Simulation summary

Crystal & Symmetry & System & Method & Remark & Result \\
\hline
Ba3Dy4O9 & R32 & - & r2SCAN & 4f levels left out & energy above the convex hull 21 meV/atom; density 7.35 g/cc \\
MgO6Ta2 & Pbcn & mobile holes (h⁺) & r²SCAN + SOC & - & Seebeck coefficient at 900 K and a carrier concentration of 1e+18 cm⁻³ 869 μV/K; Seebeck coefficient at 900 K and a carrier concentration of 1e+19 cm⁻³ 671 μV/K; Seebeck coefficient at 900 K and a carrier concentration of 1e+20 cm⁻³ 473 μV/K; Seebeck coefficient at 900 K and a carrier concentration of 1e+21 cm⁻³ 276 μV/K \\
glassy Ga2O3-doped ZnO (21.2 mol% Ga2O3) & - & - & r²SCAN+rVV10 & a learned potential made the glass & Cahill-Pohl lower limit to the thermal conductivity at 300 K 0.96 W/(m K); high-temperature minimum thermal conductivity (Cahill model) 1.1 W/(m K); speed of sound (longitudinal) 5.17 km/s; transverse speed of sound 2.56 km/s \\
Cu2Se2TeTi & Imm2 & ε_biax = -3% in the (001) plane & SevenNet-0 (machine-learned potential) & - & total energy per atom referenced to zero strain 4.020 meV/atom; mean biaxial stress (tension positive) -0.927 GPa \\
monoclinic O2Zr & - & Y-vacancy pair (YZr–VO) & r2SCAN & - & lowest calculated energy vs. the NN pair (charge +1, separation 3.61 Å) 0.24 eV; lowest calculated energy vs. the NN pair (charge +1, separation 3.75 Å) 0.37 eV; lowest calculated energy vs. the NN pair (charge +1, separation 3.96 Å) 0.29 eV; lowest calculated energy vs. the NN pair (charge +1, separation 4.31 Å) 0.37 eV; lowest calculated energy vs. the NN pair (charge +1, separation 4.57 Å) 0.33 eV; lowest calculated energy vs. the NN pair (charge +1, separation 4.81 Å) 0.31 eV \\
GeLa3S6 & Cmc21 & - & r²SCAN+rVV10 & has imaginary modes; may be too low, without LO-TO splitting & highest lattice vibrational frequency 333 1/cm \\
CdCuO4Pt & Imma & - & r2SCAN & - & size of the spin moment per copper atom with spin-orbit interaction included 0.64 Bohr magnetons \\
Fr2EuF4 & I4/mmm & - & r2SCAN & - & Eu-5d N(EF) per eV per Eu atom 0.003; Eu-4f N(EF) per eV per Eu atom 2.66; F-2p N(EF) per eV per F atom 0.009 \\